Calculations on WNbMo$_4$ (space group P-3m1) with GGA-PBEsol yield a bulk modulus of 270 GPa. With r²SCAN, we obtain for Cu$_3$Co$_3$S$_8$ (space group R-3m) a bulk modulus of 115 GPa. Calculations on Cd$_6$STe$_5$ (space group C2/m) with MACE-MPA-0 (machine-learned potential) yield a bulk modulus of 24 GPa. Calculations on NiGeF$_6$ (space group R-3) with r2SCAN+U yield a bulk modulus of 41 GPa. With PET-OMat-S (machine-learned potential), we obtain for ZrTiZn (space group I4mm) a bulk modulus of 97 GPa. With r2SCAN+U, we obtain for alpha-MnSO$_4$ a bulk modulus of 68 GPa. Calculations on CaYAlO$_4$ (space group I4mm) with r²SCAN yield a bulk modulus of 180 GPa. With r²SCAN, we obtain for FeRh4ZnGa2 (space group P4/mmm) a bulk modulus of 214 GPa.